crystal  space group  system  method  remark  result
La2NiRhSi4  Amm2  -  DFT (r2SCAN)  -  mean Bader charge (La) 1.47 e; mean Bader charge (Ni) -0.33 e; mean Bader charge (Rh) -1.12 e; mean Bader charge (Si) -0.37 e
N3Sc2Y  P-3m1  valence-band holes  r²SCAN+SOC  The undoped crystal's own electrons and holes change the coefficient by 10 μV/K or more up to 10¹⁹ per cm³ at 600 K and up to 10²⁰ at 900 K, and the second set's often at heavier doping and lower temperature too. Those values, of which some even have their sign reversed, hang on the gap, and on giving electrons and holes the same relaxation time. r2SCAN usually makes a gap too narrow. HSE06 gives these bands a gap of 0.90 eV  Seebeck coefficient at 900 K (doping 1e+18 per cm³) -94 μV/K; Seebeck coefficient at 900 K (doping 1e+19 per cm³) 54 μV/K; Seebeck coefficient at 900 K (doping 1e+20 per cm³) 250 μV/K; Seebeck coefficient at 900 K (doping 1e+21 per cm³) 107 μV/K
AtBiRa2  R-3m  -  r²SCAN+rVV10  -  formation energy -1.4 eV per atom
GeHfZr2(310) slab  P42/n  -  DFT (PBEsol)  -  surface energy 2.0 J/m²
Cr2K3O8Rb  P-3m1  -  DFT (r2SCAN)  -  nearest neighbours (Cr–O) 1.62 Å; nearest neighbours (K–O) 2.51 Å; nearest neighbours (Rb–O) 2.76 Å
Nb3Ni  Pm-3n  (321) surface, no spin  DFT (r2SCAN)  -  work function 3.8 eV
Cu8GaAl7O16  R-3m  (01-15) surface  DFT (r2SCAN)  -  surface energy 1.5 J/m²
Cs2Li2NpS4  C2/m  -  r²SCAN+rVV10  -  sizes of spin moments (with spin-orbit coupling, Np) 2.77 μB
Cs2P2Rb  C2/c  -  r²SCAN+rVV10  -  calculated whole band gap of the insulating spin 0.94 eV
Ta5W  P-3m1  -  SevenNet-l3i5 (machine-learned potential)  -  volume 18 Å³ per atom
Ga3Pt5Sr  Cmcm  -  DFT (r2SCAN)  -  reflectance (450 nm) 52 %; reflectance (550 nm) 55 %; reflectance (633 nm) 58 %; reflectance (650 nm) 57 %
GaO6Tb3  Cmc21  at a temperature of 600 K  DFT (r2SCAN)  -  lattice thermal conductivity within one 100 nm grain (a) 2.1 W/(m K); lattice thermal conductivity within one 100 nm grain (b) 2.0 W/(m K); lattice thermal conductivity within one 100 nm grain (c) 2.7 W/(m K)
Mn4GaSe8  F-43m  -  DFT (r2SCAN)  -  nearest neighbours (Ga–Se) 2.43 Å; nearest neighbours (Mn–Se) 2.50 Å
Bi3MnRh  Cmmm  double counting: fixed, kelvin: 600  PBEsol+DMFT at 600 K with a fixed double counting, paramagnetic  -  paramagnet's gap by DMFT 0.0 eV; paramagnet's largest lasting local moment along one axis by DMFT 4.00 μB; largest instantaneous local moment along one axis by DMFT 4.08 μB
Pt2SnSr2(010) slab  C2/c  thickness t = 8.9 Å  mBEEF  -  work function 3.2 eV
CuFe2MnN  P4/mmm  -  DFT (r2SCAN)  -  bulk modulus 174 GPa
InGa2As3  Cc  holes  HSE06+SOC  -  highest power factor over relaxation time (with a coefficient of at least 100 microvolt per K, 300 K) 5.6 ×10¹⁰ W/(m K² s); highest power factor over relaxation time (with a coefficient of at least 100 microvolt per K, 600 K) 24 ×10¹⁰ W/(m K² s)
NiSb2 on a diamond(110) substrate  -  -  r²SCAN with HSE06 band edges  this method failed its lab check  electron barrier 4.01 eV; hole barrier 1.28 eV
CuF6Os  R-3  -  DFT (r2SCAN)  -  net magnetic moment 0.4 μB per atom
CeCsI6In2  R3  -  r²SCAN+U  -  site moments (Ce) 1.03 μB
half-Heusler NiSbY  -  germanium substituting for antimony, growth conditions most conducive to defect formation  r²SCAN with HSE06 band edges  -  formation energy with Fermi level at valence band top (charge 0) 0.53 eV; formation energy with Fermi level at valence band top (charge -1) 0.55 eV
La2SeF2Cl2  R-3m  +2.4% uniaxial strain along [1-100], other dimensions held  PET-MAD-S 1.6+D3(BJ) (machine-learned potential)  -  lowest optical phonon at the zone centre (negative if imaginary) 49.43 cm⁻¹
O5Ta2  Cmmm  under +3.6% shear between [001] and [100]  MACE-MPA-0 (machine-learned potential)  -  energy relative to the unstrained cell 3.958 meV/atom; shear stress 2.476 GPa
a-O60La40  -  beryllium substituting for lanthanum, mean across sites  hybrid DFT (HSE06)  this method missed its lab check; a learned potential made the glass; only 1 of 6 sites gave a value  vertical level above valence band (charge -1 to 0) -0.18 eV; vertical level below conduction band (charge -1 to 0) 4.81 eV